Q: What does r²SCAN give for PtAg5 (#12) (remark: doubtful: two programs disagree under PBEsol)?
A: The volume of the conventional unit cell is 202.3 Å³ and the number of atoms in the cell is 12.

Task: estimate the MACE-MPA-0 (machine-learned potential) result for Co2Ni3Cu (P4/mmm).
Answer: volume of the conventional unit cell 66.79 Å³ and number of atoms in the cell 6